Calculated properties

compound; space group; method; result
PdB2O4; I-42d; r²SCAN; "Fröhlich polaron constant α of conduction electrons 1.11; polaronic binding energy of a conduction electron 133 meV; conduction-band polaron mass 1.6 m0; hole Fröhlich coupling constant 2.02; mean energy of the longitudinal polar phonons 118 meV"
BaSn₂Te₃ (barium tin telluride); P-3m1; r2SCAN+rVV10 and r2SCAN; "Fröhlich polaron constant α of conduction electrons 0.939; polaronic binding energy of a conduction electron 13 meV; conduction-band polaron mass 0.25 m0; hole Fröhlich coupling constant 0.897; hole polaron binding energy 12 meV; effective mass of the hole polaron 0.22 m0"
BaInTaO5; C2/c; r²SCAN; "Fröhlich polaron constant α of conduction electrons 2.36; polaronic binding energy of a conduction electron 143 meV; conduction-band polaron mass 0.76 m0; hole Fröhlich coupling constant 6.43; mean energy of the longitudinal polar phonons 59 meV"
KAs (potassium arsenide); P2₁2₁2₁; r2SCAN+rVV10 and r2SCAN; "Fröhlich polaron constant α of conduction electrons 1.35; polaronic binding energy of a conduction electron 21 meV; conduction-band polaron mass 0.61 m0; hole Fröhlich coupling constant 2.19; hole polaron binding energy 34 meV; effective mass of the hole polaron 1.7 m0"
Cu6Zn3As4S12; R3; r²SCAN; "Fröhlich polaron constant α of conduction electrons 0.359; polaronic binding energy of a conduction electron 12 meV; conduction-band polaron mass 0.66 m0; hole Fröhlich coupling constant 0.373; hole polaron binding energy 13 meV; effective mass of the hole polaron 0.75 m0"
GeO; Pca21; r2SCAN+rVV10 and r2SCAN; "Fröhlich polaron constant α of conduction electrons 1.36; polaronic binding energy of a conduction electron 93 meV; conduction-band polaron mass 1.2 m0; hole Fröhlich coupling constant 1.49; hole polaron binding energy 102 meV; effective mass of the hole polaron 1.4 m0"
Na₂SeO₃; P2₁/c; r²SCAN; "Fröhlich polaron constant α of conduction electrons 4.70; polaronic binding energy of a conduction electron 232 meV; hole Fröhlich coupling constant 5.70; mean energy of the longitudinal polar phonons 46 meV"
NaCdVO₄ (sodium cadmium vanadium oxide); Cmcm; r²SCAN; "Fröhlich polaron constant α of conduction electrons 7.07; hole Fröhlich coupling constant 4.94; hole polaron binding energy 213 meV; effective mass of the hole polaron 6.5 m0; mean energy of the longitudinal polar phonons 40 meV"
CdAg₂SiTe₂Se₂; Fmm2; r2SCAN+rVV10 and r2SCAN; "Fröhlich polaron constant α of conduction electrons 0.275; polaronic binding energy of a conduction electron 5.5 meV; conduction-band polaron mass 0.11 m0; hole Fröhlich coupling constant 0.701; hole polaron binding energy 14 meV; effective mass of the hole polaron 0.62 m0"
AlBaSi₄O₃N₅; Cmc2₁; r²SCAN; "Fröhlich polaron constant α of conduction electrons 3.26; polaronic binding energy of a conduction electron 153 meV; conduction-band polaron mass 1.3 m0; mean energy of the longitudinal polar phonons 45 meV"
RhSbO₄; I4₁md; r²SCAN; "Fröhlich polaron constant α of conduction electrons 0.736; polaronic binding energy of a conduction electron 41 meV; conduction-band polaron mass 0.53 m0; hole Fröhlich coupling constant 1.76; hole polaron binding energy 99 meV; effective mass of the hole polaron 3.8 m0"
Zn(BF4)2; C2/c; r2SCAN+rVV10 and r2SCAN; "Fröhlich polaron constant α of conduction electrons 4.55; polaronic binding energy of a conduction electron 236 meV; conduction-band polaron mass 2.6 m0; mean energy of the longitudinal polar phonons 49 meV"
Ca₄P₆N₁₂S; I-43m; r²SCAN; "Fröhlich polaron constant α of conduction electrons 2.10; polaronic binding energy of a conduction electron 131 meV; conduction-band polaron mass 0.81 m0; hole Fröhlich coupling constant 4.32; hole polaron binding energy 279 meV; effective mass of the hole polaron 7.6 m0"
β-Si₃N₄; -; r²SCAN; "Fröhlich polaron constant α of conduction electrons 1.05; polaronic binding energy of a conduction electron 129 meV; conduction-band polaron mass 0.65 m0; hole Fröhlich coupling constant 1.36; hole polaron binding energy 168 meV; effective mass of the hole polaron 1.4 m0"
BiBa₄AsO; I4mm; r2SCAN+rVV10 and r2SCAN; "Fröhlich polaron constant α of conduction electrons 1.16; polaronic binding energy of a conduction electron 23 meV; conduction-band polaron mass 0.31 m0; hole Fröhlich coupling constant 1.41; hole polaron binding energy 28 meV; effective mass of the hole polaron 0.48 m0"
Sr₂CaAl₂P₄ (strontium calcium aluminum phosphide); C2/m; r²SCAN; "Fröhlich polaron constant α of conduction electrons 0.839; polaronic binding energy of a conduction electron 29 meV; conduction-band polaron mass 0.39 m0; hole Fröhlich coupling constant 1.07; hole polaron binding energy 37 meV; effective mass of the hole polaron 0.76 m0"